Calculated properties

According to r2SCAN+rVV10, Zr2BrCl5 in Amm2, no. 38 has a cell volume V of 435.0 Å³ and a number of formula units Z of 2.
At the DFT (PBEsol) level, CdPbTe2 in P3m1, no. 156 shows a unit cell volume (4 atoms) of 156.6 Å³.
According to r2SCAN meta-GGA, ScAlB4 in Immm has a cell volume V of 111.7 Å³ and a number of atoms in the cell of 12.
According to MACE-MPA-0 (machine-learned potential), BaSrIr2Ge6 in Amm2 has a unit cell volume of 427.1 Å³ and a number of formula units Z of 2.
According to r2SCAN meta-GGA, Al3Ga3Sb4As2 in P3m1, no. 156 has a volume of the conventional unit cell of 323.0 Å³, a number of formula units Z of 1 and a volume per atom of 26.92 Å³.
According to r2SCAN meta-GGA, Sn2CrTi6 in P-62m, no. 189 has a unit-cell volume (Z = 1) of 162.2 Å³ and a volume per atom of 18.02 Å³.
At the r2SCAN meta-GGA level, PbMn3 in Cmcm, no. 63 (remark: doubtful) shows a unit-cell volume of 288.8 Å³ and a number of formula units Z of 4.
According to DFT (PBEsol), TiNiCo2Al10 in I4/mmm has a unit-cell volume of 410.4 Å³ and a number of formula units Z of 2.